Computed values

1. NiPd₂Si₆ (nickel palladium silicide) (P3̄m1), (0001) surface: the study of adsorption in HSE06+D4 (starting from r²SCAN's structures) energy of adsorption of CO from the D4-corrected HSE06 hybrid functional -0.66 eV